DFT results

GGA-PBEsol predicts that Ta2NbWMo2 (space group Cmmm) has a bulk resistivity at room temperature of 4.5 micro-ohm cm. PBEsol with spin–orbit coupling predicts that tetragonal TiTaC2 (space group P4/mmm) has a bulk resistivity at room temperature of 14.0 micro-ohm cm. GGA-PBEsol predicts that LaCo2GeP (space group I4mm) has a bulk resistivity at room temperature of 27.0 micro-ohm cm. r²SCAN predicts that cubic SrPdSi (space group P213) has a bulk resistivity at room temperature of 29.0 micro-ohm cm.